First-principles data

| compound | method | remark | Allen–Feldman (AF) thermal conductivity at room temperature [W/m-K] | thermal diffusivity D at room temperature [mm²/s] |
|---|---|---|---|---|
| a-Zn₀.₅₅Sn₀.₃Ga₀.₁₅O₁.₃₈ | r2SCAN+rVV10 | a learned potential made the glass; this method failed its lab check; its conductivities tend to be low | 0.789 | 0.301 |
| melt-quenched amorphous (ZrO₂)₀.₆₂₆(TiO₂)₀.₂₅₇(Al₂O₃)₀.₁₁₇ | r2SCAN+rVV10 | a learned potential made the glass; this method failed its lab check; its conductivities tend to be low | 1.09 | 0.429 |
| amorphous silicon barium aluminum oxynitride (Si₀.₃₅Ba₀.₃₃Al₀.₃₂O₁.₀₂₅N₀.₃₂₄) | r2SCAN+rVV10 | a learned potential made the glass; this method failed its lab check; its conductivities tend to be low | 0.618 | 0.334 |
| amorphous Si57Zr22Mg21 oxynitride with 5% N | r2SCAN+rVV10 | a learned potential made the glass; this method failed its lab check; its conductivities tend to be low | 0.883 | 0.415 |